Simulation summary

Calculations on orthorhombic BaSc₂B₂O₇ [Cmcm] with PBEsol yield a conventional cell volume (48 atoms) of 637.5 Å³.
With PET-OMat-S (machine-learned potential), we obtain for orthorhombic CaNi₃PdGa₆ [Amm2] a cell volume V of 346.1 Å³ and a number of formula units Z of 2.
With r2SCAN+U+rVV10, we obtain for monoclinic KFe₂Br₈ [C2/m] a volume of the conventional unit cell of 803.2 Å³ and a number of atoms in the cell of 22.
With MACE-MPA-0 (machine-learned potential), we obtain for Sc3BiTe5Se [P21/m] a volume of the unit cell of 623.2 Å³ and a number of formula units Z of 2.
With PET-OMAD-S (machine-learned potential), we obtain for zinc-blende beryllium sulfide a cell volume (8 atoms) of 113.4 Å³.
Calculations on bcc magnesium with EAM (force field) yield a cell volume of 46.45 Å³ and a number of atoms in the cell of 2.
With r2SCAN, we obtain for monoclinic KHgS [C2/m] a volume of the conventional unit cell of 339.4 Å³ and a number of formula units Z of 4.
Calculations on cubic Tl₂AgGaF₆ [Fm3̄m] with HSE06 yield a cell volume V of 663.2 Å³ and a number of formula units Z of 4.
Calculations on cubic Li₂RhGa [F4̄3m] with PBEsol yield a unit cell volume (16 atoms) of 210.1 Å³.
Calculations on cubic Co₂PdTe₄ [Fd3̄m] with r2SCAN yield a unit cell volume (Z = 8) of 1244 Å³ and a volume per atom of 22.21 Å³.
With GFN1-xTB (tight binding), we obtain for Ge3Si5 [R3m] a unit cell volume (hexagonal axes) of 546.8 Å³ and a number of formula units Z of 3.
Calculations on monoclinic LaSc₅O₉ [Cm] with HSE06 yield a unit-cell volume of 359.0 Å³ and a number of formula units Z of 2.